DFT results

Within DFT (r2SCAN), the (102) surface of SrAu3Ga4 (space group P4/mmm) (ending in Ga over AuGa) is found to have an average surface stress (fxx + fyy)/2 (positive in tension) of 0.2 N/m.
the ThNi₂Si₂ (101) surface (space group I4/mmm, #139) (outermost layer Si, subsurface Ni) was studied in DFT (r2SCAN), where its average surface stress (fxx + fyy)/2 (positive in tension) equals 2.1 N/m.
Within DFT (r2SCAN), the Y₆C₂PSe₃ (20-1) surface (space group C2/m, #12) (outermost layer half a layer of Se, subsurface 2 Y) is found to have an average surface stress (fxx + fyy)/2 (positive in tension) of -0.5 N/m.
Within DFT (r2SCAN), the ScPd₂Zn₂ (001) surface (space group C2/m, #12) (outermost layer Zn, subsurface Pd) is found to have an average surface stress (fxx + fyy)/2 (positive in tension) of 1.5 N/m.
Within r2SCAN+rVV10, the (0001) face of Cs₃Bi₂Br₉ (cesium bismuth bromide) (space group P-3m1, #164) (outermost layer CsBr₃, subsurface Bi) is found to have an average surface stress (fxx + fyy)/2 (positive in tension) of 0.1 N/m.
The (10-10) face of Cs₂S₂O₆ (cesium dithionate) (space group P6₃mc, #186) (outermost layer Cs (out of CsS₂), subsurface O, 2 O, 2 S (out of CsS₂) and 2 O) was studied in DFT (r2SCAN), where its average surface stress (fxx + fyy)/2 (positive in tension) equals 0.2 N/m.
Within r2SCAN+rVV10, the VSe₄ (010) surface (space group C2/c, #15) (outermost layer Se, subsurface 2 Se) is found to have an average surface stress (fxx + fyy)/2 (positive in tension) of 0.0 N/m.
Within DFT (r2SCAN), the Zr₈C₃N₂ (001) surface (space group C2/m, #12) (outermost layer half a layer of C, subsurface 4 Zr) is found to have an average surface stress (fxx + fyy)/2 (positive in tension) of 1.2 N/m.
the MgBeSe₂ (102) surface (space group I-42d, #122) (outermost layer Se, subsurface Mg₂Be₂Se₂) was studied in DFT (r2SCAN), where its average surface stress (fxx + fyy)/2 (positive in tension) equals 0.2 N/m.
the RbK₂TbV₂O₈ (0001) surface (space group P-3m1, #164) (outermost layer half a layer of Rb, subsurface O) was studied in DFT (r2SCAN) (remark: 4f levels left out), where its average surface stress (fxx + fyy)/2 (positive in tension) equals 0.1 N/m.
the BaCaAu₃ (001) surface (space group Cmcm, #63) (outermost layer BaCaAu₃, subsurface BaCaAu₃) was studied in DFT (r2SCAN), where its average surface stress (fxx + fyy)/2 (positive in tension) equals 0.6 N/m.
the CdZnTe₂ (010) surface (space group Cm, #8) (outermost layer CdZnTe₂, subsurface CdZnTe₂) was studied in r2SCAN+rVV10, where its average surface stress (fxx + fyy)/2 (positive in tension) equals 0.3 N/m.